Computed values

monoclinic Sn2Si5 (C2/m, no. 12) by r²SCAN+rVV10 (remark: doubtful: the gap is so narrow that the bands may be inverted) => mean electron mass 0.30 m_e
C7H7ClO4 (P-1), at 1 GPa by HSE06+D3(BJ) (remark: doubtful: the cell isn't fully relaxed) => mean electron mass 5.25 m_e
C7H11NO7 (P21) by r²SCAN+rVV10 => mean electron mass 41.00 m_e
tetragonal SnPb2SrTe4 (P4/mmm, no. 123) by DFT (r2SCAN) => mean electron mass 0.15 m_e
C2H6N10O2 (P-1), +2% biaxial strain in the (001) plane by TASK (remark: doubtful) => mean electron mass 6.07 m_e
PdS6Br2 (P-1), +1% uniaxial strain along [001] by DFT-LDA => mean electron mass 1.07 m_e
orthorhombic CdK2RbCl5 (Immm, no. 71) by r²SCAN+rVV10 => mean electron mass 0.53 m_e
monoclinic Pb5SrTe6 (C2/m, no. 12), in the unit cell of SrCa5Te6 by DFT (r2SCAN) => mean electron mass 0.17 m_e
monoclinic CsB3O5F2H2 (P21/c, no. 14) by DFT (r2SCAN) => mean electron mass 0.58 m_e
cubic Ta3AgBa4O12 (Im-3m, no. 229) by DFT (r2SCAN) => mean electron mass 2.30 m_e
ZrS2Br2 (C2/m) by r²SCAN+D3(BJ)-ATM (remark: doubtful) => mean electron mass 1.88 m_e
monoclinic C7H3IN4 (P21, no. 4) by rVV10 => mean electron mass 5.42 m_e